Computed values

Within r2SCAN+U, Sr2Co2O5 (Pnma) is found to have a largest altermagnetic band splitting of 0.18 eV, an average altermagnetic spin splitting of 0.020 eV and an energy of the lowest non-altermagnetic order relative to the lowest altermagnetic order of 14.7 meV per magnetic atom.